Simulation summary

Crystal & Space group & System & measured & Theory & net spin moment [μB per atom] \\
\hline
Fe6Al2GaB6 & C2/m & - & - & PBEsol & 0.49 \\
FeCo2Ni & I-4m2, tetragonal & +1.6% biaxial strain in the (001) plane, other dimensions held & - & HSE06 & 1.90 \\
YMn2SnSi & I4mm, tetragonal & +2% uniaxial strain along [110] & - & MVS & 0.00 \\
Co7Sb2O12 & C2, monoclinic & - & - & r²SCAN+U & 0.14 \\
EuBN2 & R-3c & - & - & r2SCAN & 1.50 \\
MnAu2Sn6(001) slab & Immm, orthorhombic & 14.3 Å film & - & HSE06 & 0.35 \\
Tl3VS4 & I-43m, cubic & - & - & r2SCAN & 0.00 \\
Sr3Cu2Sc2O5S2 & I4/mmm, tetragonal & - & - & r2SCAN & 0.00 \\
Fe2VGa & Fm-3m & - & - & r2SCAN & 0.00 \\
xenotime-type LuPO4 & - & - & - & r2SCAN & 0.00 \\
Li14Tc2N9 & P-3, trigonal & - & - & r2SCAN & 0.04 \\
Y2InN & Cmcm, orthorhombic & - & - & r2SCAN & 0.15 \\
HgZr3N2 & P63/mmc & - & - & r2SCAN & 0.00 \\
MgTi2O4 & P1, triclinic & - & - & r²SCAN+U & 0.07 \\
Cu3PTe4 & Pmn21, orthorhombic & - & - & r²SCAN+rVV10 & 0.00 \\
CaMgBi2 & P4/nmm, tetragonal & - & - & r²SCAN+rVV10 & 0.00 \\
FeAgNi & I4mm, tetragonal & - & - & PBEsol & 1.09 \\
In4Sb2S9 & P-3c1 & - & - & HSE06 & 0.00 \\
NaNb6Se8 & P-3, trigonal & - & - & r2SCAN & 0.00 \\
CaMnNb2N4 & Cmcm, orthorhombic & - & - & r2SCAN & 0.00 \\
chalcopyrite CuGaSe2 & - & - & - & HSE06 & 0.00 \\
MgTa3Ru4 & Pmmm, orthorhombic & - & - & r2SCAN & 0.01 \\
CuPd2O5 & C2/c, monoclinic & - & - & r²SCAN+U & 0.12 \\
Mg2Zr3H10 & R-3m, rhombohedral & - & - & PBEsol & 0.00 \\
NaMoTl2F6 & Fm-3m, cubic & +2% biaxial strain in the (111) plane & - & DD-r²SCANH & 0.30 \\
K3Al2F9 & P63/m, hexagonal & - & - & r²SCAN+rVV10 & 0.00 \\
Sb3O2F5 & P2/c & - & - & HSE06+D3 & 0.00 \\
Ni & - & +0.5% biaxial strain in the (110) plane & unstrained Ni (Fm-3m): saturation moment per atom = 0.6 μB (bulk) & PBEsol & 0.60 \\
MnAl3 & Fmmm, orthorhombic & - & - & optB86b-vdW & 0.44 \\
Ba2GdNbO6 double perovskite & I4/m, tetragonal & - & - & HSE06 & 0.70 \\
Li5TiP3 & C2/c, monoclinic & - & - & HSE06 & 0.00 \\
Cs2NpO4 & I4/mmm, tetragonal & - & - & r2SCAN & 0.00 \\